Computed values

lithium calcium nickel fluoride (Li2CaNiF6) [R3, no. 146] by r²SCAN+U → site moments (Ni) 1.76 μB
Ti3Bi intermetallic [P21/m, no. 11] by DFT (r2SCAN) → electrons per atom (filled shells, Ti 3d) 3.0, band centre from the Fermi level (filled shells, Ti 3d) -1.38 eV, electrons per atom (filled shells, Bi 6s) 1.6, band centre from the Fermi level (filled shells, Bi 6s) -12.14 eV, electrons per atom (filled shells, Bi 6p) 3.8, band centre from the Fermi level (filled shells, Bi 6p) -4.04 eV
cubic TiTc(110) on hexagonal WC(10-10), fit 3 by r²SCAN+rVV10 → work of separation 5.76 J/m², shortest distance across 1.92 Å, contact potential -0.905 eV
ordered CuS0.25Te0.75 [P4mm, no. 99] by TPSS (remark: doubtful: it includes the strain energy of another functional's geometry) → formation energy -0.02 eV per atom
ordered Sr0.25Ca0.75Se [P4/mmm, no. 123] by r²SCAN+rVV10 → rms displacement at 298 K (Sr, c) 0.095 Å, rms displacement at 298 K (Sr, perpendicular to c) 0.087 Å, rms displacement at 298 K (Ca, c) 0.096 Å, rms displacement at 298 K (Ca, perpendicular to c) 0.101 Å, rms displacement at 298 K (Se, c) 0.092 Å, rms displacement at 298 K (Se, perpendicular to c) 0.092 Å
LiFeSi2O6 pyroxene [P21/c, no. 14] by r²SCAN+U → highest phonon frequency 1154 cm-1, highest longitudinal phonon frequency at gamma 1154 cm-1, mean phonon frequency 483 cm-1, Debye temperature of the mean phonon frequency 927 K, widest phonon gap 51 cm-1, zero point energy 89.8 meV/atom
ordered Ba1.5Ca0.5GeO4 [P-3m1, no. 164] by DFT (r2SCAN) → electron density of states mass 0.42 m_e, effective density of conduction states at 300 K 6.8e+18 per cm³, distance to the next conduction band 0.64 eV, hole mass 7.3 m_e, hole density of states mass 10 m_e, effective density of valence states at 300 K 8.4e+20 per cm³
BaAgGe2 [Cmcm] by DFT (r2SCAN) → interband ε2 (0.5 eV) 4.8, interband ε2 (0.75 eV) 5.9, interband ε2 (1 eV) 11, interband ε2 (1.25 eV) 18, interband ε2 (1.5 eV) 21, interband ε2 (2 eV) 14
CsClF [I4/mmm] by DFT (PBEsol) → volume 27.9 Å³ per atom
Ti2NbRu6Al3 [P-3m1], (10-10) surface, 7.4 Å film by hybrid DFT (HSE06) → calculated band gap 0.00 eV
GdDyO3 [Ia-3, no. 206], chemically disordered alloy by hybrid DFT (HSE06) (remark: 4f levels left out) → calculated band gap 5.30 eV
LuFe2 intermetallic [Fd-3m, no. 227] by WC → magnetic moment 0.92 μB per atom; vs experimental value: saturation moment per atom 0.99 μB (C15)
ThNF [R-3m, no. 166], S_F by r²SCAN with HSE06 band edges → transition level above valence band (0/-1) 0.04 eV
tetragonal MnIr(110) on tetragonal In(110) by r²SCAN+rVV10 → work of separation 2.92 J/m², shortest distance across 2.69 Å, contact potential 0.76 eV
zircon-type HfSiO4, B_Si–B_Si pair by hybrid DFT (HSE06) → metastable transition level above valence band (-1/-2) 1.39 eV, metastable transition level below conduction band (-1/-2) 5.85 eV
Y6GeS5 [C2/m, no. 12] by DFT (r2SCAN) → resistivity times mean free path along worst axis 16.1 ×10⁻¹⁶ Ω m²
NiPd12Zn3 intermetallic [P4/mmm, no. 123] by DFT (r2SCAN) → calculated band gap 0.00 eV
cesium lanthanum tin telluride (CsLa3SnTe3) [P21/m, no. 11], (11-3) facet by r²SCAN+rVV10 → surface energy 0.49 J/m²
a-Ni0.5Al0.29Si0.09B0.12 by DFT (r2SCAN) (remark: a learned potential made the glass) → density 6.028 g/cm³, mean coordination 11.62, mean bond length 2.490 Å, formation energy -0.372 eV/atom
GdCdAsO [P4/nmm, no. 129] by DFT (r2SCAN) → magnetic moment 1.75 μB per atom
Ag2CdSiTe2Se2 [C2, no. 5], In_Cd, under the most favorable growth conditions for the defect by r²SCAN+rVV10 with HSE06 band edges (remark: further charges may be stable) → formation energy with Fermi level at valence band top (charge +1) -0.30 eV, formation energy with Fermi level at valence band top (charge -1) 2.05 eV
K3InF7 [Cm] by DFT (r2SCAN) → electron density of states mass 4.1 m_e, effective density of conduction states at 300 K 2e+20 per cm³, distance to the conduction bottom of the other spin 4.67 eV, hole density of states mass 21 m_e, effective density of valence states at 300 K 2.4e+21 per cm³, distance to the next valence band of its spin 0.04 eV
orthoferrite EuFeO3 [Pnma] by r²SCAN+U → field gradient Vzz (Fe) 1.42 ×10²¹ V/m², field gradient's asymmetry (Fe) 0.37
CdI2-type VCl2, for T = 300 K by r²SCAN+U+rVV10 → median speed (heat carriers along the worst direction) 1.4 km/s, median lifetime (heat carriers along the worst direction) 20 ps